DFT results

[DFT (r2SCAN)] Sn3S2Te [P-3m1]: calculated density = 5.635 g/cm3, ⟨dNN⟩ = 2.979 Å, a-axis lattice constant = 4.245 Å, cell parameter along the c axis = 20.69 Å, average distance from the Sn site to its 6 nearest neighbors = 3.000 Å
[DFT (LDA)] Sc3HfC3 [I4_132]: calculated density = 5.90 g/cm3, energy relative to competing phases = 45 meV atom⁻¹, Fermi-level density of states = 0.57 per eV per atom
[r2SCAN+rVV10] amorphous arsenic-antimony-selenium (18 at.% As, 22 at.% Sb and 60 at.% Se) (remark: a learned potential made the glass): mass density (ρ) = 4.89 g/cm3
[r2SCAN+rVV10] RuTeS [Pnma]: calculated density = 7.18 g/cm3, energy relative to competing phases = 216 meV atom⁻¹, atomization energy per atom = 4.45 eV/atom